Computed values

With MACE-MPA-0 (machine-learned potential), we obtain for MgO8S2Sr (P-3m1, #164) (remark: without LO-TO splitting) a highest-frequency Γ mode without LO–TO splitting of 1126 cm^-1. With SevenNet-l3i5 (machine-learned potential), we obtain for AsOY (Imm2, #44) (remark: without LO-TO splitting) a highest-frequency Γ mode without LO–TO splitting of 487 cm^-1.